First-principles data

According to r2SCAN+U, KFeTc<sub>2</sub>O<sub>8</sub> in C2/m has an electric field gradient V<sub>zz</sub> at Tc of 2.33 ×10²¹ V/m², a technetium electric field gradient (EFG) asymmetry parameter of 0.31, a magnitude of the Tc quadrupole coupling constant of 7.28 MHz and a highest Tc NQR frequency of 1.20 MHz.
At the r2SCAN+rVV10 level, C16H14N2OS in P21 shows an electric field gradient V<sub>zz</sub> at O of -18.0 ×10²¹ V/m², an oxygen electric field gradient (EFG) asymmetry parameter of 0.39, a magnitude of the O quadrupole coupling constant of 11.2 MHz, a highest O NQR frequency of 3.26 MHz, an electric field gradient V<sub>zz</sub> at S of -21.9 ×10²¹ V/m² and a sulfur electric field gradient (EFG) asymmetry parameter of 0.78.
According to DFT (r2SCAN), Hf<sub>6</sub>MnIn<sub>2</sub> in P-62m has an electric field gradient V<sub>zz</sub> at Mn of 8.53 ×10²¹ V/m², a manganese electric field gradient (EFG) asymmetry parameter of 0.00, a magnitude of the Mn quadrupole coupling constant of 68.0 MHz, a highest Mn NQR frequency of 20.4 MHz, an electric field gradient V<sub>zz</sub> at In of 17.2 ×10²¹ V/m² and an indium electric field gradient (EFG) asymmetry parameter of 0.02.
At the DFT (r2SCAN) level, BaCaTc<sub>2</sub>O<sub>8</sub> in P-3m1 shows an electric field gradient V<sub>zz</sub> at Ba of -19.4 ×10²¹ V/m², a barium electric field gradient (EFG) asymmetry parameter of 0.02, a magnitude of the Ba quadrupole coupling constant of 111 MHz, a highest Ba NQR frequency of 55.4 MHz, an electric field gradient V<sub>zz</sub> at Ca of -2.91 ×10²¹ V/m² and a calcium electric field gradient (EFG) asymmetry parameter of 0.06.
At the DFT (r2SCAN) level, V<sub>2</sub>MoPt in P4/mmm shows an electric field gradient V<sub>zz</sub> at V of 1.29 ×10²¹ V/m², a magnitude of the V quadrupole coupling constant of 1.62 MHz, a highest V NQR frequency of 0.347 MHz, an electric field gradient V<sub>zz</sub> at Mo of -4.58 ×10²¹ V/m² and a molybdenum electric field gradient (EFG) asymmetry parameter of 0.00.
At the r2SCAN+rVV10 level, La<sub>6</sub>FeCl<sub>11</sub> in C2/m shows an electric field gradient V<sub>zz</sub> at Fe of 12.9 ×10²¹ V/m² and an iron electric field gradient (EFG) asymmetry parameter of 0.88.
At the DFT (r2SCAN) level, Li<sub>2</sub>SrGeSe<sub>4</sub> in I-42m shows an electric field gradient V<sub>zz</sub> at Li of 0.176 ×10²¹ V/m², a lithium electric field gradient (EFG) asymmetry parameter of 0.00, a magnitude of the Li quadrupole coupling constant of 0.171 MHz, a highest Li NQR frequency of 0.085 MHz, an electric field gradient V<sub>zz</sub> at Sr of -0.95 ×10²¹ V/m² and a strontium electric field gradient (EFG) asymmetry parameter of 0.00.
At the DFT (r2SCAN) level, ZrMnPt<sub>2</sub> in I4/mmm shows an electric field gradient V<sub>zz</sub> at Zr of -1.34 ×10²¹ V/m², a zirconium electric field gradient (EFG) asymmetry parameter of 0.00, a magnitude of the Zr quadrupole coupling constant of 5.68 MHz, a highest Zr NQR frequency of 1.71 MHz, an electric field gradient V<sub>zz</sub> at Mn of -0.29 ×10²¹ V/m² and a manganese electric field gradient (EFG) asymmetry parameter of 0.00.
At the r2SCAN+U+rVV10 level, Pb<sub>2</sub>MnI<sub>6</sub> in P-31m shows an electric field gradient V<sub>zz</sub> at Pb of 3.01 ×10²¹ V/m², a lead electric field gradient (EFG) asymmetry parameter of 0.00, an electric field gradient V<sub>zz</sub> at Mn of -0.27 ×10²¹ V/m², a manganese electric field gradient (EFG) asymmetry parameter of 0.00, a magnitude of the Mn quadrupole coupling constant of 2.17 MHz and a highest Mn NQR frequency of 0.651 MHz.
At the r2SCAN+rVV10 level, VP<sub>2</sub>H<sub>8</sub>Br<sub>6</sub> in I4/m shows an electric field gradient V<sub>zz</sub> at H of 1.62 ×10²¹ V/m², a hydrogen electric field gradient (EFG) asymmetry parameter of 0.00, a magnitude of the H quadrupole coupling constant of 0.112 MHz and a highest H NQR frequency of 0.084 MHz.
According to DFT (r2SCAN), RbBa2PtO4 in I4/mmm has an electric field gradient V<sub>zz</sub> at Rb of 13.7 ×10²¹ V/m², a rubidium electric field gradient (EFG) asymmetry parameter of 0.00, a magnitude of the Rb quadrupole coupling constant of 44.3 MHz, a highest Rb NQR frequency of 22.1 MHz, an electric field gradient V<sub>zz</sub> at Ba of 4.68 ×10²¹ V/m² and a barium electric field gradient (EFG) asymmetry parameter of 0.00.
According to DFT (r2SCAN), Hf<sub>2</sub>V<sub>2</sub>Ru in I4/mmm has an electric field gradient V<sub>zz</sub> at Hf of 3.35 ×10²¹ V/m², a hafnium electric field gradient (EFG) asymmetry parameter of 0.06, a magnitude of the Hf quadrupole coupling constant of 273 MHz, a highest Hf NQR frequency of 58.5 MHz, an electric field gradient V<sub>zz</sub> at V of 2.18 ×10²¹ V/m² and a vanadium electric field gradient (EFG) asymmetry parameter of 0.47.
According to r2SCAN+U+rVV10, TlCrH<sub>2</sub>Cl<sub>8</sub> in P-1 has an electric field gradient V<sub>zz</sub> at H of 0.70 ×10²¹ V/m², a hydrogen electric field gradient (EFG) asymmetry parameter of 0.25, a magnitude of the H quadrupole coupling constant of 0.048 MHz and a highest H NQR frequency of 0.039 MHz.
According to DFT (r2SCAN), La<sub>2</sub>Pt<sub>3</sub>AuGe<sub>4</sub> in P-4m2 has an electric field gradient V<sub>zz</sub> at La of 2.04 ×10²¹ V/m², a lanthanum electric field gradient (EFG) asymmetry parameter of 0.81, a magnitude of the La quadrupole coupling constant of 10.1 MHz and a highest La NQR frequency of 2.02 MHz.
At the DFT (r2SCAN) level, Co<sub>7</sub>Pt in Fm-3m shows an electric field gradient V<sub>zz</sub> at Pt of 0.00 ×10²¹ V/m².
According to DFT (r2SCAN), Ta<sub>5</sub>Ru<sub>6</sub>Pd in Immm has an electric field gradient V<sub>zz</sub> at Pd of 2.91 ×10²¹ V/m², a palladium electric field gradient (EFG) asymmetry parameter of 0.44, a magnitude of the Pd quadrupole coupling constant of 46.5 MHz and a highest Pd NQR frequency of 13.5 MHz.
According to DFT (r2SCAN), Ti<sub>3</sub>Pd<sub>2</sub>Zn<sub>2</sub> in R-3m has an electric field gradient V<sub>zz</sub> at Pd of -1.00 ×10²¹ V/m², a palladium electric field gradient (EFG) asymmetry parameter of 0.20, a magnitude of the Pd quadrupole coupling constant of 15.9 MHz, a highest Pd NQR frequency of 4.73 MHz, an electric field gradient V<sub>zz</sub> at Zn of 2.37 ×10²¹ V/m² and a zinc electric field gradient (EFG) asymmetry parameter of 0.01.
At the r2SCAN+rVV10 level, Tl<sub>2</sub>TiCl<sub>5</sub>F in I4mm shows an electric field gradient V<sub>zz</sub> at Tl of 4.11 ×10²¹ V/m², a thallium electric field gradient (EFG) asymmetry parameter of 0.01, an electric field gradient V<sub>zz</sub> at Ti of -5.17 ×10²¹ V/m², a titanium electric field gradient (EFG) asymmetry parameter of 0.00, a magnitude of the Ti quadrupole coupling constant of 30.9 MHz and a highest Ti NQR frequency of 6.61 MHz.